DFT results

## Na5Hg3 (P63/mcm)
r²SCAN+rVV10 results
magnetic moment: 0.0 μB per atom

## LiCrS2 (P-3m1)
r²SCANh results
band gap by r2SCANh: 2.44 eV
excess of the least direct gap over the band gap by r2SCANh: 0.08 eV